CaNi5As2 (calcium nickel arsenide) in Immm by r2SCAN -> logarithmic volume derivative of the magnetic moment 4.63, bulk modulus 135 GPa
C40 vanadium digermanide in P6422 by r2SCAN -> logarithmic volume derivative of the magnetic moment 3.68, bulk modulus 143 GPa
Ni-Pt compound Ni3Pt in Pmmm by r2SCAN -> logarithmic volume derivative of the magnetic moment 0.83, bulk modulus 223 GPa
MnIn2Cr2S6 (manganese indium chromium sulfide) in C2/m by r2SCAN -> logarithmic volume derivative of the magnetic moment 0.21, bulk modulus 68.9 GPa
BaFe2S3 (barium iron sulfide) in Pm by r2SCAN -> logarithmic volume derivative of the magnetic moment 0.20, bulk modulus 38.2 GPa
Fe-Mn-Sn compound Fe2MnSn in I4mm by r2SCAN -> logarithmic volume derivative of the magnetic moment 0.73, bulk modulus 112 GPa
Hf2Fe3Ge (hafnium iron germanide) in R-3m by r2SCAN -> logarithmic volume derivative of the magnetic moment 1.62, bulk modulus 156 GPa
VMn2Ru3 in P4/mmm by r2SCAN -> logarithmic volume derivative of the magnetic moment 0.75, bulk modulus 217 GPa
Ba8Mg in I4/mmm by r2SCAN -> logarithmic volume derivative of the magnetic moment 0.80, bulk modulus 8.7 GPa
La-Mn-Rh compound La2MnRh2 in Immm by r2SCAN -> logarithmic volume derivative of the magnetic moment 0.42, bulk modulus 82.1 GPa
La3IrGe3 (lanthanum iridium germanide) in C2/m by r2SCAN -> logarithmic volume derivative of the magnetic moment 0.25, bulk modulus 75.8 GPa
RbMnP in P4/nmm by r²SCAN+rVV10 -> logarithmic volume derivative of the magnetic moment 0.18, bulk modulus 27.1 GPa